Computed values

Calculations on rock-salt SiC (Fm-3m) (wavelength: 633, thickness: 10) with r²SCAN yield an a* of -1, a b* of -4, a C*_ab of 4, a solar-weighted absorptance of a planar surface of 73 %, a visible light transmission (VLT) at 10 nm film thickness of 81 % and a width of the photon-energy interval showing hyperbolic behaviour of 0.00 eV.